Calculated properties

At the r2SCAN+U level, SrBiFeTiO₆ (R3) shows a lowest optical vibration at Γ of 91 cm⁻¹.